{"formula": "RhSnS", "sg": "No. 14", "xc": "DFT-r2SCAN", "average bond length from Sn to its 4 closest atoms [Å]": 2.652}
{"formula": "Sn3GeSi2", "sg": "P-1", "xc": "DFT-r2SCAN", "average bond length from Sn to its 4 closest atoms [Å]": 2.707}